* TeSeO4 (P21): r2SCAN+rVV10 bulk modulus 38 GPa
* Ta$_{2}$VMo$_{6}$ (C2/m): r²SCAN bulk modulus 250 GPa
* ZrTi2In (P4/mmm): r²SCAN bulk modulus 97 GPa
* rutile RhO$_{2}$: r²SCAN bulk modulus 256 GPa